When zinc-blende ZnS (F-43m) is calculated with r²SCAN, the unit cell volume is 156.5 Å³ and the number of formula units Z is 4.

We ran r²SCAN on tetragonal Ti3MnPd4 (P4/mmm) and found that its unit-cell volume is 117.9 Å³, its number of atoms in the cell is 8 and its volume per atom is 14.73 Å³.

When Li4Mg3Hg (R3m) is calculated with r²SCAN, the cell volume (hexagonal axes) is 461.5 Å³ and the number of formula units Z is 3.

We ran HSEsol on cubic AlTe (Fm-3m) and found that its conventional cell volume (Z = 4) is 191.6 Å³.

We ran GGA-PBEsol on orthorhombic BaSrZrTiO6 (Pmmm) and found that its cell volume V is 133.1 Å³, its number of atoms in the cell is 10 and its volume per atom is 13.31 Å³.

When rhombohedral CdGaSbSe (R3m) is calculated with GGA-PBEsol, the unit-cell volume (hexagonal axes) is 340.5 Å³ and the number of formula units Z is 3.

When rhombohedral Mg3Ag4In (R-3m) is calculated with r²SCAN, the unit cell volume (hexagonal axes) is 439.7 Å³, the number of atoms in the cell is 24 and the volume per atom is 18.32 Å³.

When rhombohedral CsRbGa2Cl8 (R-3) is calculated with r2SCAN+rVV10, the volume of the unit cell (hexagonal axes, 36 atoms) is 1117 Å³.

We ran MACE-MPA-0 (machine-learned potential) on tetragonal SrFeSnBi (I4/mmm) and found that its conventional cell volume (Z = 4) is 431.9 Å³.

When tetragonal ScMoN2 (P-4m2) is calculated with r²SCAN, the cell volume is 169.9 Å³ and the number of formula units Z is 4.

When trigonal Cd2MnI6 (P-31m) is calculated with rVV10, the volume of the conventional unit cell is 320.4 Å³ and the number of formula units Z is 1.

When orthorhombic KLiZnO2 (Pnma) is calculated with r²SCAN, the volume of the unit cell (Z = 4) is 271.8 Å³.

When monoclinic Tl8Al (C2/m) is calculated with HSE, the unit cell volume (Z = 2) is 522.3 Å³ and the volume per atom is 29.02 Å³.

When In2PAs (P3m1) is calculated with PET-OMat-S (machine-learned potential), the unit-cell volume is 112.1 Å³, the number of atoms in the cell is 4 and the volume per atom is 28.04 Å³.

We ran PET-OMAD-S (machine-learned potential) on δ′-NbN (P63/mmc) and found that its unit cell volume (4 atoms) is 41.81 Å³ and its volume per atom is 10.45 Å³.

When monoclinic PbC2O4 (C2/c) is calculated with r2SCAN+rVV10, the unit cell volume is 360.6 Å³, the number of atoms in the cell is 28 and the volume per atom is 12.88 Å³.